Simulation summary

| compound | symmetry | method | result |
|---|---|---|---|
| Mg2Mn3O7 | P-1 | r2SCAN+U | energy above hull 51 meV/atom; density 4.23 g/cm³ |
| BiFe(BO3)2 | R-3, rhombohedral | r2SCAN+U | energy above hull 11 meV/atom; density 5.85 g/cm³; formation energy with spin-orbit coupling -2.079 eV/atom |